With SCAN+rVV10, we obtain for the lithium magnesium phosphide LiMgP (R-3m, No. 166) a hole mass (harmonic mean over directions) of 0.468 m_e. Calculations on the sodium gallium sulfide NaGaS2 (I-42d, No. 122) with LDA yield a hole mass (harmonic mean over directions) of 0.585 m_e. Calculations on the lithium rhodium selenide LiRhSe2 (P-3m1, No. 164) with PBEsol yield a hole mass (harmonic mean over directions) of 0.568 m_e, a shear modulus (Hill average) of 35.98 GPa, a Young's modulus (Hill average) of 90.72 GPa, an elastic constant C11 of 148.7 GPa and an elastic constant C12 of 54.13 GPa. With PBEsol, we obtain for Zn4SiGe3N8 (P1) a hole mass (harmonic mean over directions) of 0.625 m_e, a shear modulus (Hill average) of 102.7 GPa, a Young's modulus (Hill average) of 260.4 GPa, a highest zone-centre vibration of the computed cell of 829.4 cm⁻¹, an energy of mixing from ZnSiN2 and ZnGeN2 in the Pna21 structure of 3.802 meV/atom and a Poisson's ratio (Hill average) of 0.268. With MVS, we obtain for Ga5Al3Te3Se5 (P3m1) (at 0.5 GPa) a hole mass (harmonic mean over directions) of 0.404 m_e. Calculations on the rubidium magnesium iron hydride Rb2MgFeH6 (P-3m1, No. 164) with LDA (remark: doubtful) yield a hole mass (harmonic mean over directions) of 9.224 m_e. With optB88-vdW, we obtain for CdZn3Se2Te2 (Pmm2) a hole mass (harmonic mean over directions) of 0.160 m_e. With r²SCAN, we obtain for Cs2KHfOF5 (I4mm) (remark: doubtful: two programs disagree under PBEsol) a hole mass (harmonic mean over directions) of 3.505 m_e. With TASK, we obtain for Cs3K3SSe3Te2 (R3, No. 146) (remark: doubtful) a hole mass (harmonic mean over directions) of 3.671 m_e. With SCAN, we obtain for TiCoP (F-43m) (remark: doubtful) a hole mass (harmonic mean over directions) of 1.314 m_e. With r²SCAN+D3(BJ)-ATM+SOC, we obtain for SrScAlTeSe3 (Aem2) a hole mass (harmonic mean over directions) of 0.701 m_e. Calculations on the aluminum indium oxide Al3InO4 (Amm2, No. 38) with PBEsol yield a hole mass (harmonic mean over directions) of 0.955 m_e and a highest zone-centre vibration of the computed cell of 700.4 cm⁻¹. With MGGAC, we obtain for carbon disulfide (P4_2/mnm, No. 136) (at 0.5 GPa) (remark: doubtful) a hole mass (harmonic mean over directions) of 1.028 m_e. With r²SCAN+D3(BJ)-ATM, we obtain for the cesium beryllium phosphide Cs4BeP2 (R-3m, No. 166) a hole mass (harmonic mean over directions) of 1.258 m_e. With AM05, we obtain for SrMg2Sb2O8 (P-3) (on the lattice of SrMg2P2O8) (remark: doubtful) a hole mass (harmonic mean over directions) of 5.700 m_e. Calculations on GeHf2O8Sn (I-4m2, No. 119) (+2.25% shear strain between [110] and [001]) with PBEsol (remark: doubtful) yield a hole mass (harmonic mean over directions) of 1.611 m_e.